Simulation summary

Formula  Space group  Case  Method  E_surf [J/m2]
La2O2(O2)  C2/m  (001) surface  DFT-r2SCAN  0.83